First-principles data

trigonal Fe<sub>6</sub>O (space group P-31m, no. 162); hybrid DFT (HSE06); unit-cell volume: 85.10 Å³; number of atoms in the cell: 7
monoclinic LiBH<sub>4</sub>·H<sub>2</sub>O (space group P2<sub>1</sub>/c, no. 14); r²SCAN+rVV10; unit cell volume (Z = 4): 318.2 Å³
Zr4TiZn (space group P4/mmm); r²SCAN+SOC; cell volume V (Z = 1): 124.5 Å³; volume per atom: 20.74 Å³
hexagonal ZrSiC<sub>2</sub> (space group P6<sub>3</sub>mc, no. 186); MACE-MPA-0 (machine-learned potential); volume of the unit cell (8 atoms): 108.1 Å³; volume per atom: 13.51 Å³
trigonal WMoSSe<sub>3</sub> (space group P3m1, no. 156); CHGNet 0.3.0+D3(BJ) (machine-learned potential); volume of the unit cell: 115.2 Å³; number of formula units Z: 1
rock-salt PbTe; GFN1-xTB (tight binding); cell volume (Z = 4): 241.1 Å³
monoclinic Hg<sub>2</sub>WO<sub>4</sub> (space group P2/c, no. 13); r²SCAN+rVV10; unit-cell volume: 261.5 Å³; number of formula units Z: 2
triclinic Ba<sub>18</sub>Sr<sub>35</sub>MgO<sub>54</sub> (space group P1, no. 1); DFT (r2SCAN); unit-cell volume: 1984 Å³; number of formula units Z: 1
tetragonal Tl<sub>4</sub>OCl<sub>2</sub> (space group P4/mmm, no. 123); r²SCAN+rVV10; unit cell volume: 208.5 Å³; number of formula units Z: 1
Hf4Sn2SiGeO16 (space group P-4m2); DFT (r2SCAN); unit cell volume: 291.1 Å³; number of atoms in the cell: 24
tetragonal KCoVO<sub>4</sub> (space group I-4, no. 82); DFT (PBE); cell volume V: 248.1 Å³; number of formula units Z: 2
RbNa2P (space group R-3m); DFT (r2SCAN); volume of the unit cell (hexagonal axes, Z = 3): 351.5 Å³
K2SnO3 (space group Pnma); DFT (LDA); volume of the unit cell (Z = 4): 396.4 Å³
LaBiAl2O6 (space group R32); WC; unit cell volume (hexagonal axes, 30 atoms): 325.8 Å³
orthorhombic Zn<sub>2</sub>InN (space group Pmm2, no. 25); DFT (r2SCAN); cell volume (Z = 20): 1194 Å³; volume per atom: 14.93 Å³
rhombohedral TiCuAl<sub>2</sub> (space group R3m, no. 160); revTPSS; unit cell volume (hexagonal axes): 175.8 Å³; number of atoms in the cell: 12
orthorhombic Sc<sub>5</sub>As<sub>4</sub>Se (space group Immm, no. 71); DFT (PBEsol); unit cell volume (20 atoms): 395.5 Å³
copper metaborate (space group I-42d); PBE0; cell volume V: 740.9 Å³; number of atoms in the cell: 84
monoclinic Bi<sub>2</sub>Sc<sub>4</sub>Se<sub>9</sub> (space group C2/m, no. 12); r²SCAN+rVV10; volume of the unit cell (30 atoms): 807.0 Å³
tetragonal BaRh<sub>2</sub>GaAs (space group I4mm, no. 107); PET-OMat-S (machine-learned potential); cell volume: 218.9 Å³; number of atoms in the cell: 10
hexagonal Gd<sub>3</sub>Au<sub>7</sub>Sn<sub>3</sub> (space group P6<sub>3</sub>/m, no. 176); DFT (r2SCAN); cell volume (Z = 2): 561.1 Å³
trigonal SrMgAl<sub>2</sub>Si<sub>2</sub> (space group P-3m1, no. 164); DFT (r2SCAN); unit cell volume (Z = 1): 123.7 Å³
orthorhombic PdLi<sub>4</sub> (space group Immm, no. 71); PET-OMAD-S (machine-learned potential); unit cell volume: 156.9 Å³; number of atoms in the cell: 10
cubic NaGa<sub>2</sub>AlF<sub>6</sub> (space group Fm-3m, no. 225); DFT (r2SCAN); unit-cell volume: 531.6 Å³; number of atoms in the cell: 40
tetragonal Pt<sub>2</sub>CuSn (space group I4/mmm, no. 139); DFT (r2SCAN); unit cell volume: 124.0 Å³; number of atoms in the cell: 8
chalcopyrite CdGeP<sub>2</sub>; DFT (PBEsol); unit cell volume (16 atoms): 354.6 Å³
Ra5Nb10O19 (space group I4/mmm); DFT (r2SCAN); unit cell volume (68 atoms): 972.4 Å³; volume per atom: 14.30 Å³
rhombohedral PdTe (space group R3m, no. 160); DFT (r2SCAN); unit cell volume (hexagonal axes): 409.0 Å³; number of atoms in the cell: 18
rhombohedral BaAg<sub>2</sub>Ga (space group R-3m, no. 166); DFT (r2SCAN); unit-cell volume (hexagonal axes): 318.5 Å³; number of formula units Z: 3
pyrite-type NiS2 (space group Pa-3); MACE-MPA-0 (machine-learned potential); cell volume V (Z = 4): 176.9 Å³
monoclinic Ba<sub>2</sub>SnS<sub>4</sub> (space group P2<sub>1</sub>/c, no. 14); DFT (r2SCAN); conventional cell volume: 822.1 Å³; number of formula units Z: 4
cubic Au<sub>2</sub>NiSn (space group F-43m, no. 216); DFT (r2SCAN); unit cell volume: 269.1 Å³; number of formula units Z: 4